crystal & symmetry & functional & result \\
\hline
cubic Be$_4$TeO$_7$ & F$\bar{4}$3m & a calculation of effective masses (r2SCAN on HSE06's structure, without spin-orbit coupling) & mean hole mass 2.57 mₑ; density-of-states mass of the electrons 0.35 mₑ; electron mass in the lightest direction 0.35 mₑ; electron mass in the heaviest direction 0.35 mₑ; electrons' distance to the next band at their edge 5.00 eV; density-of-states mass of the holes 6.16 mₑ \\
BaIr2As2 & I4/mmm & r2SCAN & density 10.37 g/cm³; energy above competing phases -33 meV/atom; cohesive energy 5.16 eV/atom; states at Fermi level 0.54 per eV per atom \\